Simulation summary

Zr2Ga3 (space group Fdd2), (100) surface, ending in ZrGa over Ga
functional: r2SCAN meta-GGA
surface energy γ: 1.64 J/m2

TaW (space group Cmmm), (111) surface
functional: r2SCAN+rVV10
surface energy γ: 3.36 J/m2

PdSi₆₄(211) slab (space group P4̄3m)
functional: r2SCAN meta-GGA
remark: may be polar
surface energy γ: 1.53 J/m2

Ca2VSbO6 (space group Cmc21), (130) surface
functional: r2SCAN meta-GGA
surface energy γ: 0.47 J/m2

ZrTi₂O₆(011) slab (space group P1)
functional: r2SCAN+U
surface energy γ: 1.23 J/m2

C₁₆H₁₂N₂O₅Pb(021) slab (space group C2/c), H (out of PbOH₂) termination above H (out of CH), CH (out of C₂H₄), C (out of C₂O), a half layer of C, CH, H, CO (out of C₂O), CH₃ (out of C₂H₄), C, CH, C (out of CH), C₂N, PbOH (out of PbOH₂) and N
functional: r2SCAN+rVV10
surface energy γ: 0.16 J/m2

Sr₂FeRuO₆(111̄) slab (space group C2/m)
functional: r2SCAN meta-GGA
surface energy γ: 1.28 J/m2

Be₂Si₅N₈(102) slab (space group P4̄2m)
functional: r2SCAN meta-GGA
surface energy γ: 3.03 J/m2

BiO2 (space group C2/c), (001) surface, 9.3 Å film
functional: SevenNet-0 (machine-learned potential)
surface energy γ: 0.82 J/m2

MgLa₂HfO₆(112̄0) slab (space group R3̄), 8.6-Å-thick slab
functional: SevenNet-l3i5 (machine-learned potential)
remark: doubtful: the cells may differ in a second way, such as a distortion that only some of them made, so their differences needn't come from the stated change
surface energy γ: 0.96 J/m2

Co₄Cu(100) slab (space group I4/m), 8.2-Å-thick slab
functional: r2SCAN meta-GGA
surface energy γ: 2.49 J/m2

Ti₅Sn₄(0001) slab (space group P6₃/mcm)
functional: r2SCAN meta-GGA
surface energy γ: 1.30 J/m2